DFT results

- TiO2 (space group P3221): PBEsol unit cell volume 177.3 Å³, number of formula units Z 3
- Y$_{2}$NBr$_{2}$Cl (space group C2/m, no. 12): r2SCAN+rVV10 cell volume 569.5 Å³, number of formula units Z 4
- TiSSe (space group Pc, no. 7): r²SCAN cell volume 331.1 Å³, number of formula units Z 4, volume per atom 27.59 Å³
- TaNbCN (space group Pm): SevenNet-l3i5 (machine-learned potential) cell volume V (8 atoms) 90.95 Å³, volume per atom 11.37 Å³
- hcp Ag (space group P63/mmc): PBEsol unit cell volume (2 atoms) 33.29 Å³
- Ta$_{2}$Pb$_{2}$Se$_{3}$S (space group Cm, no. 8): MACE-MPA-0 (machine-learned potential) cell volume (32 atoms) 779.1 Å³
- NaLiLa$_{4}$Co$_{2}$Zn$_{2}$B$_{2}$ (space group P4mm, no. 99): r2SCAN+rVV10 unit-cell volume (12 atoms) 267.6 Å³
- MgGa$_{2}$SSe$_{3}$ (space group P1, no. 1): PET-OMAD-S (machine-learned potential) unit-cell volume (Z = 1) 168.7 Å³
- Zr2VW3 (space group P4/mmm): r²SCAN volume of the unit cell 103.9 Å³, number of atoms in the cell 6
- MnCo3Ga2 (space group Cmmm): r²SCAN unit-cell volume (12 atoms) 141.2 Å³
- Zr$_{4}$Ta$_{3}$N$_{7}$ (space group C2/m, no. 12): PBEsol unit cell volume 313.2 Å³, number of formula units Z 2, volume per atom 11.19 Å³
- LiZnAlF$_{6}$ (space group P$\bar{3}$1c, no. 163): PBE cell volume (Z = 2) 189.4 Å³
- Ge$_{5}$Si$_{2}$C$_{5}$ (space group Pm, no. 6): PBE+D3(BJ) cell volume 159.0 Å³, number of atoms in the cell 12
- Zn$_{2}$(NH$_{2}$)F$_{3}$ (space group Pc, no. 7): r2SCAN+rVV10 cell volume V 168.0 Å³, number of formula units Z 2
- TiSnS (space group P3m1, no. 156): MACE-MPA-0 (machine-learned potential) cell volume 59.60 Å³, number of formula units Z 1
- Ba$_{2}$CaRuSe$_{6}$ (space group I4/m, no. 87): r²SCAN cell volume 553.2 Å³, number of atoms in the cell 20
- WTi$_{2}$Si$_{6}$ (space group C222, no. 21): r²SCAN conventional cell volume (Z = 2) 246.8 Å³, volume per atom 13.71 Å³
- PbReO$_{4}$I (space group Pmn2$_{1}$, no. 31): r2SCAN+rVV10 volume of the unit cell 267.8 Å³, number of atoms in the cell 14
- vacancy-ordered double perovskite Rb2MnCl6 (space group Fm-3m): PBE unit cell volume (36 atoms) 1041 Å³
- Si$_{2}$CGe (space group P3m1, no. 156): PBEsol conventional cell volume (4 atoms) 62.76 Å³
- Mg$_{5}$OTe$_{4}$ (space group I$\bar{4}$m2, no. 119): r²SCAN unit-cell volume 541.9 Å³, number of atoms in the cell 20
- TiTa3 (space group P4/nmm): PET-MAD-S 1.6 (machine-learned potential) unit cell volume 143.1 Å³, number of atoms in the cell 8
- Sr$_{2}$In$_{3}$ (space group Fdd2, no. 43): PET-OMAD-S (machine-learned potential) cell volume 1232 Å³, number of formula units Z 8, volume per atom 30.81 Å³
- magnesium hydride (MgH$_{2}$) (space group Pbca, no. 61): r²SCAN volume of the conventional unit cell (24 atoms) 214.8 Å³